Computed values

HSE06 run on Ni2CuPb intermetallic (Fm-3m) finished: volume of the unit cell (Z = 4) = 220.2 Å³
r2SCAN run on VOsIrZn intermetallic (F-43m) finished: volume of the unit cell (Z = 4) = 215.8 Å³
r2SCAN run on Yb2GdIn3 intermetallic (P-3m1) finished: volume of the unit cell = 160.9 Å³, number of atoms in the cell = 6, volume per atom = 26.82 Å³
r2SCAN run on MgNaPO4 (P21/c) finished: volume of the unit cell = 345.2 Å³, number of formula units Z = 4, volume per atom = 12.33 Å³
PET-OMat-S (machine-learned potential) run on AlNbO4 (C2/c) finished: volume of the unit cell (24 atoms) = 240.4 Å³, volume per atom = 10.02 Å³
r²SCAN+rVV10 run on Sc25Pt4Au21Sn21Sb4 (R3m) finished: volume of the unit cell (hexagonal axes) = 4972 Å³, number of formula units Z = 3
HSEsol run on AgCd2InSe4 (silver cadmium indium selenide) (I-42m) finished: volume of the unit cell = 440.5 Å³, number of atoms in the cell = 16, volume per atom = 27.53 Å³
r2SCAN run on Li2AlGaI8 (C2) finished: volume of the unit cell = 991.1 Å³, number of formula units Z = 2, volume per atom = 41.30 Å³
rigid-ion Morse (force field) run on ordered Sn0.5Si0.5O2 (Ima2) finished: volume of the unit cell (24 atoms) = 603.5 Å³
r2SCAN run on Ho3Cu3Sb4 (holmium copper antimonide) (I-43d) finished: volume of the unit cell = 860.4 Å³, number of formula units Z = 4
GFN1-xTB (tight binding) run on TaTi4C5 (tantalum titanium carbide) (R-3m) finished: volume of the unit cell (hexagonal axes, Z = 3) = 280.5 Å³, volume per atom = 9.351 Å³
r²SCAN+rVV10 run on Sc3BiGe12Se18 (R-3) finished: volume of the unit cell (hexagonal axes, Z = 3) = 2427 Å³
HSE12s run on NbW2Si6 (C222) finished: volume of the unit cell = 243.9 Å³, number of formula units Z = 2
PET-OMAD-S (machine-learned potential) run on W3Mo intermetallic (P21/m) finished: volume of the unit cell = 125.0 Å³, number of formula units Z = 2, volume per atom = 15.62 Å³
HSE06 run on CaAg2Zn2 intermetallic (I4/mmm) finished: volume of the unit cell (Z = 2) = 208.8 Å³
PBE+D3 run on spinel In2CdO4 finished: volume of the unit cell = 793.3 Å³, number of formula units Z = 8
MS1 run on ZrRhAgSn intermetallic (F-43m) finished: volume of the unit cell = 287.1 Å³, number of formula units Z = 4
r2SCAN run on BCN (P2/m) finished: volume of the unit cell = 210.6 Å³, number of atoms in the cell = 36
OFR2 run on Ta3Ag intermetallic (Pm-3n) finished: volume of the unit cell = 139.6 Å³, number of formula units Z = 2
HSEsol+SOC run on Y5Mg (P-6m2) finished: volume of the unit cell (Z = 1) = 189.2 Å³
PET-OMat-S (machine-learned potential) run on IrAl3 (C2/m) finished: volume of the unit cell = 118.5 Å³, number of formula units Z = 2, volume per atom = 14.82 Å³
PBEsol run on ScFeAl intermetallic (Imma) finished: volume of the unit cell = 183.6 Å³, number of atoms in the cell = 12
r2SCAN run on CuGaTeSe (Pmm2) finished: volume of the unit cell = 98.04 Å³, number of formula units Z = 1, volume per atom = 24.51 Å³
PBEsol run on RuCaSrBaO6 (F-43m) (remark: not the ground state) finished: volume of the unit cell (40 atoms) = 555.1 Å³